crystal; space group; functional; result
Se₃SnTa₁₂; P4mm; r2SCAN+rVV10; unit-cell volume (16 atoms) 297.8 Å³
Cs2LiGaHF5; Cm; PBE; unit cell volume (Z = 2) 366.1 Å³